Simulation summary

compound, symmetry, system, experimental value, method, result
Hf2CN, R3m, -, -, r2SCAN, "resistivity times mean free path, ρλ (in the basal plane) 17.19 10⁻¹⁶ Ω m²; resistivity times mean free path, ρλ (along c) 15.29 10⁻¹⁶ Ω m²"
FeTaSb, F-43m, lattice parameters set to VFeSb values, -, MACE-MPA-0+D3(BJ) (machine-learned potential), lowest optical phonon at the zone centre (negative if imaginary) 187.5 cm⁻¹
Li2PdBe, F-43m, -, -, r2SCAN, density 4.46 g/cm³; states at Fermi level 0.284 per eV per atom
Sn2HgMgF6, C2/c, -, -, r2SCAN, energy of formation -2.54 eV per atom
2H-Si, -, -, "Si (Fd-3m): microindentation hardness = 1100 kgf/mm², or 10.79 GPa (293 K, as cast), longitudinal speed of sound = 9.04 km/s, transverse speed of sound = 5.35 km/s (298 K, isotropic average from elastic moduli); Si (diamond cubic, Fd-3m): Poisson's ratio = 0.28 (300 K, (100) orientation)", PBEsol, elastic constant C33 211.9 GPa; elastic constant C44 47.20 GPa; Poisson's ratio (Hill average) 0.233; Vickers hardness (empirical estimate) 9.180 GPa; longitudinal speed of sound in a polycrystal 8.654 km/s; transverse speed of sound in a polycrystal 5.107 km/s
Pb2ZrTiO6, Pmm2, -1% biaxial strain in the (001) plane, -, PBEsol, longest distance from Pb to its first shell of neighbours 2.875 Å; strain normal to the (001) plane 1.851 %
ZrHfC2, P4/mmm, -, -, PBEsol, volume 12.5 Å³ per atom
Ni3Pd3CoMn, P-4m2, -, -, PBEsol, volume 12.5 Å³ per atom